| Compound | Symmetry | Theory | Result |
|---|---|---|---|
| BaGa2(P2O7)2 | P-1 | DFT (r2SCAN) | heat of formation -2.51 eV/atom |
| Sc3PdSi3 | C2/m | DFT (r2SCAN) | L* 74; a* -1; b* 1; CIELAB chroma C* 2 |